Calculated properties

r2SCAN meta-GGA run on SrRhGe2 (strontium rhodium germanide) [Cmcm] finished: abs. cross section per particle volume (small sphere in water, 400–700 nm) = 26 μm²/μm³, abs. cross section per particle volume (small sphere in water, 700–1350 nm) = 6.9 μm²/μm³
r2SCAN meta-GGA run on TbNi2B2 (terbium nickel boride) [C2/c] finished: C44 = 84.8 GPa, C55 = 88.8 GPa, C66 = 67.8 GPa, C15 = 2.2 GPa, C25 = -17.4 GPa, C35 = 5.7 GPa
r2SCAN+rVV10 run on CuCdPtTiO6 [P222_1] finished: modulus of elasticity in shear = 64 GPa, E-modulus = 172 GPa
r2SCAN+rVV10 run on Sr3Ca3As4P2 [P-62m], at 600 K finished: lattice heat conductivity = 1.7 W/m-K, lattice thermal conductivity without isotope scattering = 1.8 W/m-K, κ_lat (grain size 100 nm) = 1.3 W/m-K, phononic thermal diffusivity = 1.2 mm²/s, heat capacity at constant volume (Cv) = 1.48 MJ/(m³ K), anharmonic phonon line width in % of frequency (heat-capacity-weighted average) = 5.1